With r2SCAN+U, we obtain for ZnNiZrO4 (P4122) a density of 5.72 g cm⁻³.
With r2SCAN+rVV10, we obtain for La10Ge3Se7 (C2/m) an electron occupation of the 5d subshell per lanthanum atom of 2.0, an electron occupation of the 4f subshell per lanthanum atom of 0.2, an occupied La 4f band center relative to the Fermi level of -2.18 eV, an electron occupation of the 4s subshell per germanium atom of 1.3, an occupied Ge 4s band center relative to the Fermi level of -7.75 eV and an electron occupation of the 4p subshell per germanium atom of 3.0.
With r2SCAN with HSE06 band edges, we obtain for the Be_B defect in Ca2SiB2O7 (P-421m) (Δμ at the growth limit of lowest defect ΔHf) (remark: further charges may be stable) a formation energy at the VBM for charge state 0 of 1.75 eV and a formation energy at the VBM for charge state -1 of 3.27 eV.
With non-SCC DFTB (tight binding), we obtain for SiO2 (C2) (-1.6% biaxial strain in the (010) plane) a strain-induced change in total energy of 2.166 meV atom⁻¹ and a mean in-plane stress (negative in compression) of -1.508 GPa.